First-principles data

1. Sn3SiGe4 in P3m1, -0.5% biaxial strain in the (11-20) plane: GGA-PBE lowest optical phonon at the zone centre (negative if imaginary) 29.65 cm⁻¹